DFT results

* Ba3BiP [No. 62]: r²SCAN+rVV10 elastic constant C11 51.7 GPa, elastic constant C12 19.1 GPa, elastic constant C13 24.4 GPa, elastic constant C22 43.9 GPa, elastic constant C23 21.4 GPa, elastic constant C33 35.1 GPa
* barium cadmium pyrophosphate (BaCdP2O7) [No. 2]: r2SCAN meta-GGA elastic constant C45 -2.6 GPa, elastic constant C46 3.2 GPa, elastic constant C56 2.3 GPa
* Sc3NiCu2 [No. 65]: r2SCAN meta-GGA elastic constant C11 160 GPa, elastic constant C12 69.7 GPa, elastic constant C13 75.0 GPa, elastic constant C22 166 GPa, elastic constant C23 74.5 GPa, elastic constant C33 155 GPa
* AgV2(PO4)(P2O7) [C2/c]: r²SCAN+U elastic constant C46 -16.7 GPa
* Ag3In2Sn2 [No. 12]: r2SCAN meta-GGA elastic constant C44 12.4 GPa, elastic constant C55 12.9 GPa, elastic constant C66 13.6 GPa, elastic constant C15 -12.1 GPa, elastic constant C25 -1.2 GPa, elastic constant C35 -9.4 GPa
* Ag2Zr(PO4)2 [P-3]: r2SCAN meta-GGA elastic constant C15 2.4 GPa
* YMg8Cu4 [I4/mmm]: r2SCAN meta-GGA elastic constant C11 126 GPa, elastic constant C12 21.4 GPa, elastic constant C13 34.1 GPa, elastic constant C33 112 GPa, elastic constant C44 22.3 GPa, elastic constant C66 17.3 GPa
* LaPtCuIn5 [No. 44]: r2SCAN meta-GGA elastic constant C11 120 GPa, elastic constant C12 56.8 GPa, elastic constant C13 46.4 GPa, elastic constant C22 140 GPa, elastic constant C23 64.5 GPa, elastic constant C33 122 GPa